Compound	Space group	Theory	Real part of the dielectric constant at a wavelength of 633 nm	Imaginary relative permittivity (2nk) at 633 nm
Au6SiBi2	Fm-3m	r2SCAN meta-GGA	-13	27
TaNb3Zn8	P3m1	r2SCAN meta-GGA	-3.9	20
intermetallic CaRhAl	Pbcm	r2SCAN meta-GGA	-4.0	15
ZrNi2Zn	P63/mmc	r2SCAN meta-GGA	-3.4	17
intermetallic MgAg2Ga4	Imm2	r2SCAN meta-GGA	-23	17
lanthanum tin germanide La2SnGe	P2_1/m	r2SCAN meta-GGA	5.8	16
intermetallic Ca5PdIn4	P4/mmm	r2SCAN meta-GGA	-11	9.6
intermetallic Ba2Ag4In3Sn	P-4m2	r2SCAN meta-GGA	-11	14